First-principles data

RbTlPbS2 (#12) was studied in r²SCAN+rVV10, where its mean atomic volume equals 32.5 Å3/atom.